| formula | space group | functional | Sommerfeld coefficient [mJ/(mol K²)] |
|---|---|---|---|
| Ta3Re3Si2B | P-62m, hexagonal | PBEsol with the coupling to phonons | 15.90 |
| RhPdPbSb | P3m1 | PBEsol with the coupling to phonons | 6.97 |
| ScIrSi2 | Pnma, orthorhombic | PBEsol with the coupling to phonons | 1.71 |
| La2Cu2I | P-6m2, hexagonal | PBEsol with the coupling to phonons | 13.47 |
| LiRh6BeP3 | P-6m2, hexagonal | PBEsol with the coupling to phonons | 14.25 |
| TiTc | Pm-3m | PBEsol with the coupling to phonons | 5.20 |
| PdCuBe2 | P4/mmm, tetragonal | PBEsol with the coupling to phonons | 3.51 |
| NaAu4Hg | F-43m, cubic | PBEsol with the coupling to phonons | 4.32 |
| Sc3Be2Si2As | R-3m, rhombohedral | PBEsol with the coupling to phonons | 8.76 |
| SrYTl2 | Fm-3m, cubic | PBEsol with the coupling to phonons | 9.05 |
| Ca2Rh3Sb | R-3m, rhombohedral | PBEsol with the coupling to phonons | 10.20 |
| V6TcSi | Pm-3, cubic | PBEsol with the coupling to phonons | 21.31 |
| BaZnIn3 | I4mm, tetragonal | PBEsol with the coupling to phonons | 6.10 |
| Zr6PtSb2 | P-62m, hexagonal | PBEsol with the coupling to phonons | 20.44 |
| ScAlB4 | P6/mmm, hexagonal | PBEsol with the coupling to phonons | 3.39 |
| anyuiite (AuPb2) | - | PBEsol with the coupling to phonons | 3.80 |
| Y2PtZn | Fm-3m | PBEsol with the coupling to phonons | 5.78 |
| Zr2P3S | P4mm | PBEsol with the coupling to phonons | 4.74 |
| La2N | R-3m, rhombohedral | PBEsol with the coupling to phonons | 11.39 |
| Zr2CuSb3 | P-4m2 | PBEsol with the coupling to phonons | 11.86 |
| ZrHg3 | Pm-3m, cubic | PBEsol with the coupling to phonons | 12.20 |
| Pb3Bi | Cmcm, orthorhombic | PBEsol with the coupling to phonons | 11.21 |
| Ra3Au | Immm, orthorhombic | PBEsol with the coupling to phonons | 9.63 |
| Ca3Rh4Sn4 | I-43m, cubic | PBEsol with the coupling to phonons | 14.36 |
| ThIrIn5 | P4/mmm, tetragonal | PBEsol with the coupling to phonons | 13.01 |
| Sc3PbC | Pm-3m, cubic | PBEsol with the coupling to phonons | 6.86 |
| cubic Laves phase HfW2 | - | PBEsol with the coupling to phonons | 3.51 |
| Na2AgSn | F-43m, cubic | PBEsol with the coupling to phonons | 5.08 |
| Zr3TiPb2N2 | P3m1 | PBEsol with the coupling to phonons | 11.68 |
| ErPt2B2C | I4/mmm, tetragonal | PBEsol with the coupling to phonons | 14.45 |
| TcH | P6_3/mmc, hexagonal | PBEsol with the coupling to phonons | 2.21 |
| YIrP | P6_3/mmc, hexagonal | PBEsol with the coupling to phonons | 8.22 |